Calculated properties

| compound | space group | theory | result |
|---|---|---|---|
| Cs2Zn(N3)4 | Pca21 | r2SCAN | elastic constant (C44) 8.2 GPa; elastic constant (C55) 6.0 GPa; elastic constant (C66) 8.5 GPa |
| triclinic CaGe2O5 | - | r2SCAN | elastic constant (C45) 23.5 GPa; elastic constant (C46) 3.4 GPa; elastic constant (C56) 19.9 GPa |
| In2RhY | Cmcm | r2SCAN | elastic constant (C11) 135 GPa; elastic constant (C12) 73.1 GPa; elastic constant (C13) 96.0 GPa; elastic constant (C22) 131 GPa; elastic constant (C23) 77.2 GPa; elastic constant (C33) 112 GPa |
| Sn4Rh2Sr3 | C2/m | r2SCAN | elastic constant (C46) 1.5 GPa |
| Ga10Os3Tm2 | P4/mbm | r2SCAN | elastic constant (C11) 265 GPa; elastic constant (C12) 70.0 GPa; elastic constant (C13) 101 GPa; elastic constant (C33) 219 GPa; elastic constant (C44) 104 GPa; elastic constant (C66) 80.6 GPa |
| BaNbO2N | P4mm | r2SCAN | elastic constant (C11) 292 GPa; elastic constant (C12) 109 GPa; elastic constant (C13) 82.5 GPa; elastic constant (C33) 75.6 GPa; elastic constant (C44) 79.9 GPa; elastic constant (C66) 106 GPa |
| MoNbTa2B4 | Amm2 | r2SCAN | elastic constant (C44) 239 GPa; elastic constant (C55) 205 GPa; elastic constant (C66) 263 GPa |
| ZnMg2P2 | P3m1 | r2SCAN | elastic constant (C11) 142 GPa; elastic constant (C12) 52.4 GPa; elastic constant (C13) 37.9 GPa; elastic constant (C33) 108 GPa; elastic constant (C44) 27.7 GPa; elastic constant (C14) -12.5 GPa |